{"compound": "Ra₂Ba₂Hg", "space_group": "Immm", "method": "r²SCAN+rVV10", "unit cell volume [Å³]": 543.8, "number of atoms in the cell": 10}